TaPbS2 (P63/mmc) by DFT (PBEsol) → conventional cell volume 169.8 Å³, number of formula units Z 2, volume per atom 21.22 Å³